Calculated properties

CdRuCl6 [C2/m]
functional: r2SCAN+rVV10
mean net atomic charge of Cd from Bader analysis: 1.22 e
mean net atomic charge of Ru from Bader analysis: 1.41 e
mean net atomic charge of Cl from Bader analysis: -0.44 e

La2Ni2Ga [Cmmm]
functional: DFT-r2SCAN
unscreened free-carrier plasma energy ħω_p: 3.95 eV
minimum unscreened plasma energy over polarizations: 2.76 eV
lowest bulk plasmon energy: 12.15 eV
−ε_1/ε_2 at 633 nm: 0.13
absorptance averaged over the solar spectrum in the opaque limit: 39 %
VLT (10 nm film): 22 %

CsPbBSe3 [P63/mmc]
functional: r2SCAN+rVV10
E_form: -0.6 eV per atom

CsB3O5 [P212121], p-type conduction
functional: HSE06 + SOC
remark: The holes are so heavy that they may hop rather than move in bands, which the calculation assumes
thermoelectric power at 900 K and a carrier density of 1e+18 cm⁻³: 845 μV/K
thermoelectric power at 900 K and a carrier density of 1e+19 cm⁻³: 647 μV/K
thermoelectric power at 900 K and a carrier density of 1e+20 cm⁻³: 448 μV/K
thermoelectric power at 900 K and a carrier density of 1e+21 cm⁻³: 249 μV/K